{"compound": "Al1 Au1 Y2", "space_group": "No. 123", "method": "r2SCAN", "unit-cell volume [Å³]": 93.84, "number of formula units Z": 1, "volume per atom [Å³]": 23.46}
{"compound": "In1 Ir2 Sb1", "space_group": "No. 187", "method": "r2SCAN", "unit-cell volume [Å³]": 77.68, "number of atoms in the cell": 4}
{"compound": "Mg1 Nb3 Ru4", "space_group": "No. 139", "method": "r2SCAN", "unit-cell volume [Å³]": 246.4, "number of formula units Z": 2}
{"compound": "Ge3 S2 Se1", "space_group": "No. 11", "method": "r2SCAN+rVV10", "conventional cell volume (Z = 2) [Å³]": 297.8}
{"compound": "ZrTaTi2Ge2Si6", "space_group": "C2", "method": "PBEsol", "unit-cell volume [Å³]": 357.9, "number of atoms in the cell": 24}
{"compound": "In1 K7 Se8 Zn4", "space_group": "No. 6", "method": "r2SCAN", "unit cell volume [Å³]": 586.4, "number of formula units Z": 1}
{"compound": "Cl1 Sc1 Se1", "space_group": "No. 59", "method": "LDA", "unit cell volume (6 atoms) [Å³]": 139.3}
{"compound": "Mn1 V1", "space_group": "No. 74", "method": "LDA", "unit-cell volume (Z = 4) [Å³]": 89.43}